DFT results

Task: estimate the r2SCAN+U result for LiMnO₉P₃ (P2₁2₁2₁, no. 19).
Answer: unit cell volume 642.9 Å³, number of formula units Z 4 and volume per atom 11.48 Å³